{"formula": "K3HCl2", "sg": "Immm, orthorhombic", "xc": "r2SCAN+rVV10", "volume of the conventional unit cell [Å³]": 337.7, "number of formula units Z": 2}
{"formula": "Pb2GeTeSe2", "sg": "C2/m, monoclinic", "xc": "DFT-PBEsol", "volume of the conventional unit cell [Å³]": 328.5, "number of atoms in the cell": 12, "volume per atom [Å³]": 27.38}
{"formula": "VWC", "sg": "Pna2_1, orthorhombic", "xc": "PET-OMat-S (machine-learned potential)", "volume of the conventional unit cell [Å³]": 141.7, "number of formula units Z": 4, "volume per atom [Å³]": 11.81}
{"formula": "Pa3Ge", "sg": "I-42m, tetragonal", "xc": "DFT-r2SCAN", "volume of the conventional unit cell (32 atoms) [Å³]": 752.6, "volume per atom [Å³]": 23.52}
{"formula": "MnNaK2F6", "sg": "P4/mnc, tetragonal", "xc": "r2SCAN+U", "volume of the conventional unit cell [Å³]": 284.0, "number of formula units Z": 2, "volume per atom [Å³]": 14.20}
{"formula": "Rh3Pt", "sg": "P4/mmm, tetragonal", "xc": "PET-OMat-S (machine-learned potential)", "volume of the conventional unit cell (Z = 1) [Å³]": 57.71}
{"formula": "Mo2TaB2", "sg": "P4/mbm, tetragonal", "xc": "DFT-PBEsol", "volume of the conventional unit cell [Å³]": 115.8, "number of formula units Z": 2, "volume per atom [Å³]": 11.58}
{"formula": "NiPtCoW", "sg": "Pmmm, orthorhombic", "xc": "MACE-MPA-0 (machine-learned potential)", "volume of the conventional unit cell (Z = 1) [Å³]": 52.69, "volume per atom [Å³]": 13.17}
{"formula": "TiSTe", "sg": "Aem2", "xc": "rev-vdW-DF2", "volume of the conventional unit cell (Z = 4) [Å³]": 284.5, "volume per atom [Å³]": 23.70}
{"formula": "Ti15PdK16S40", "sg": "P1, triclinic", "xc": "r2SCANh", "volume of the conventional unit cell [Å³]": 1746, "number of atoms in the cell": 72}
{"formula": "Ga4Mn", "sg": "Pnnm, orthorhombic", "xc": "DFT-HSE06", "remark": "not the ground state; doubtful", "volume of the conventional unit cell [Å³]": 191.6, "number of formula units Z": 2, "volume per atom [Å³]": 19.16}
{"formula": "ZnPbTe2", "sg": "P-4m2, tetragonal", "xc": "PBE+D3", "volume of the conventional unit cell (Z = 1) [Å³]": 147.8}
{"formula": "Cr3Si-type PtMo3", "xc": "PET-OMat-S (machine-learned potential)", "volume of the conventional unit cell [Å³]": 125.3, "number of atoms in the cell": 8}
{"formula": "Pd3FeB4", "sg": "Pm, monoclinic", "xc": "DFT-PBEsol", "volume of the conventional unit cell [Å³]": 76.52, "number of formula units Z": 1}
{"formula": "Ti3Co3Si2Ge", "sg": "P-6", "xc": "DFT-PBEsol", "volume of the conventional unit cell (Z = 1) [Å³]": 115.1}
{"formula": "SnZn", "sg": "C2/m, monoclinic", "xc": "DFT-PBEsol", "volume of the conventional unit cell [Å³]": 84.78, "number of formula units Z": 2, "volume per atom [Å³]": 21.20}